| Compound | Space group | Case | Theory | Surface ionization potential (semilocal DFT) [eV] | Surface semilocal EA [eV] |
|---|---|---|---|---|---|
| Hf3 O8 Sn1(112̄) slab | P1̄ | against: GaAs | r2SCAN meta-GGA | 7.13 | 3.20 |